DFT results

Q: What does AM05 give for Sr₂SnGeP₄ in I4̄?
A: The cell volume V is 408.3 Å³ and the number of formula units Z is 2.

Task: estimate the r²SCAN+rVV10 result for Ba₄BiS₂ in Cmcm.
Answer: cell volume V (28 atoms) 1089 Å³

Q: What does MACE-MPA-0 (machine-learned potential) give for ZrTi5O8 in Cmmm?
A: The cell volume V (28 atoms) is 299.1 Å³.

Q: What does PET-OMAD-S (machine-learned potential) give for ZrTaNb2 in Fm-3m?
A: The cell volume V is 294.2 Å³, the number of formula units Z is 4 and the volume per atom is 18.39 Å³.

Q: What does r²SCAN+SOC give for SrCa2Au3 in P4/mmm?
A: The cell volume V is 147.0 Å³ and the number of atoms in the cell is 6.

Task: estimate the AM05 result for SrO2 in C2/c.
Answer: cell volume V (12 atoms) 181.9 Å³

Task: estimate the DFT (PBE) result for Cr₂IrB₂ in Pnnm.
Answer: cell volume V 194.6 Å³ and number of formula units Z 4

Q: What does DFT (PBEsol) give for AgAuI₂ in P3m1?
A: The cell volume V (Z = 1) is 131.5 Å³.